Computed values

cubic ZnCd3Te4 (space group No. 215) by r2SCAN+rVV10 and r2SCAN → wavenumber of the most intense infrared band 144 cm⁻¹, band strength A of the most intense IR absorption 499 km/mol, sum of IR intensities 1009 km/mol, maximum polar-mode LO frequency ωLO 182 cm⁻¹
InO(OH) (space group Pmn21) by DFT-r2SCAN → wavenumber of the most intense infrared band 2665 cm⁻¹, band strength A of the most intense IR absorption 2468 km/mol, sum of IR intensities 5266 km/mol, maximum polar-mode LO frequency ωLO 2818 cm⁻¹
PbSeO3 (space group P21/m) by DFT-r2SCAN → wavenumber of the most intense infrared band 716 cm⁻¹, band strength A of the most intense IR absorption 891 km/mol, sum of IR intensities 3082 km/mol, maximum polar-mode LO frequency ωLO 814 cm⁻¹
monoclinic Sn2Be2AsP3 (space group No. 5) by DFT-r2SCAN → wavenumber of the most intense infrared band 562 cm⁻¹, band strength A of the most intense IR absorption 651 km/mol, sum of IR intensities 2432 km/mol, maximum polar-mode LO frequency ωLO 581 cm⁻¹
orthorhombic AgTlS (space group No. 62) by DFT-r2SCAN → wavenumber of the most intense infrared band 208 cm⁻¹, band strength A of the most intense IR absorption 360 km/mol, sum of IR intensities 1005 km/mol, maximum polar-mode LO frequency ωLO 265 cm⁻¹
monoclinic Bi2CaO4 (space group No. 12) by r2SCAN+rVV10 and r2SCAN → wavenumber of the most intense infrared band 260 cm⁻¹, band strength A of the most intense IR absorption 2071 km/mol, sum of IR intensities 6031 km/mol, maximum polar-mode LO frequency ωLO 575 cm⁻¹
monoclinic HoLiO2 (space group No. 14) by DFT-r2SCAN → wavenumber of the most intense infrared band 283 cm⁻¹, band strength A of the most intense IR absorption 611 km/mol, sum of IR intensities 2795 km/mol, maximum polar-mode LO frequency ωLO 708 cm⁻¹
monoclinic BaS3O9 (space group No. 4) by DFT-r2SCAN → wavenumber of the most intense infrared band 1286 cm⁻¹, band strength A of the most intense IR absorption 762 km/mol, sum of IR intensities 6357 km/mol, maximum polar-mode LO frequency ωLO 1346 cm⁻¹
rhombohedral Zr6CrI12 (space group No. 148) by r2SCAN+rVV10 and r2SCAN → wavenumber of the most intense infrared band 371 cm⁻¹, band strength A of the most intense IR absorption 1983 km/mol, sum of IR intensities 4239 km/mol, maximum polar-mode LO frequency ωLO 388 cm⁻¹
monoclinic LiOH·H2O (space group No. 12) by r2SCAN+rVV10 and r2SCAN → wavenumber of the most intense infrared band 3001 cm⁻¹, band strength A of the most intense IR absorption 2477 km/mol, sum of IR intensities 5674 km/mol, maximum polar-mode LO frequency ωLO 3736 cm⁻¹
4H-SiC (space group P63mc) by DFT-r2SCAN → wavenumber of the most intense infrared band 801 cm⁻¹, band strength A of the most intense IR absorption 1687 km/mol, sum of IR intensities 2592 km/mol, maximum polar-mode LO frequency ωLO 978 cm⁻¹ [experimental value: SiC (3C, F-43m): zone-centre LO phonon = 972.7 cm⁻¹ (Raman scattering)]
tetragonal CaBaTe4 (space group No. 125) by r2SCAN+rVV10 and r2SCAN → wavenumber of the most intense infrared band 145 cm⁻¹, band strength A of the most intense IR absorption 534 km/mol, sum of IR intensities 868 km/mol, maximum polar-mode LO frequency ωLO 205 cm⁻¹
orthorhombic NiBa4SbO8 (space group No. 65) by r2SCAN+U and HSE06 → wavenumber of the most intense infrared band 311 cm⁻¹, band strength A of the most intense IR absorption 1962 km/mol, sum of IR intensities 10037 km/mol, maximum polar-mode LO frequency ωLO 640 cm⁻¹
cubic Cd7MgTe8 (space group No. 216) by r2SCAN+rVV10 and r2SCAN → wavenumber of the most intense infrared band 141 cm⁻¹, band strength A of the most intense IR absorption 1561 km/mol, sum of IR intensities 2192 km/mol, maximum polar-mode LO frequency ωLO 256 cm⁻¹
orthorhombic MoWS4 (space group No. 35) by r2SCAN+rVV10 and r2SCAN → wavenumber of the most intense infrared band 380 cm⁻¹, band strength A of the most intense IR absorption 20.8 km/mol, sum of IR intensities 57.4 km/mol, maximum polar-mode LO frequency ωLO 459 cm⁻¹
tetragonal SrTe3O8 (space group No. 84) by DFT-r2SCAN → wavenumber of the most intense infrared band 217 cm⁻¹, band strength A of the most intense IR absorption 2195 km/mol, sum of IR intensities 11877 km/mol, maximum polar-mode LO frequency ωLO 731 cm⁻¹